DFT results

A random mixed crystal of Y₅Ir₁.₅Rh₀.₅In₄ in Pbam, no. 55 was studied in r2SCAN, where its mixing energy per atom (ΔE_mix) equals -0.7 meV/atom, its solid-solution interaction parameter W equals -0.021 eV per shared site, its calculated density equals 7.78 g/cm3 and its volume in excess of the Vegard's law prediction equals 0.0 %.